DFT results

| Compound | Functional | Remark | Harmonic (Allen-Feldman) thermal conductivity at 600 K [W m-1 K-1] |
|---|---|---|---|
| amorphous 68.1La$_2$O$_3$·31.9SiO$_2$ | r²SCAN+rVV10 | a learned potential made the glass; this method failed its lab check; its conductivities tend to be low | 0.765 |
| a-Hf$_{0.9}$Al$_{0.05}$Si$_{0.05}$O$_{0.79}$N$_{0.79}$ | r²SCAN+rVV10 | a learned potential made the glass; this method failed its lab check; its conductivities tend to be low | 0.943 |
| amorphous In72Si22Ge6 oxide | r²SCAN+rVV10 | a learned potential made the glass; this method failed its lab check; its conductivities tend to be low | 0.749 |
| amorphous 70In$_2$O$_3$·30Ga$_2$O$_3$ | r²SCAN+rVV10 | a learned potential made the glass; this method failed its lab check; its conductivities tend to be low | 0.872 |
| a-Sn$_7$Te$_{62}$S$_{31}$ | r²SCAN+rVV10 | a learned potential made the glass; this method failed its lab check; its conductivities tend to be low | 0.145 |
| amorphous 76SnO$_2$·13ZnO·11GeO$_2$ | r²SCAN+rVV10 | a learned potential made the glass; this method failed its lab check; its conductivities tend to be low | 0.911 |
| amorphous 62.6In$_2$O$_3$·37.4ZnO | r²SCAN+rVV10 | a learned potential made the glass; this method failed its lab check; its conductivities tend to be low | 0.891 |
| amorphous Si66La34 oxynitride with 26% N | r²SCAN+rVV10 | a learned potential made the glass; this method failed its lab check; its conductivities tend to be low | 0.821 |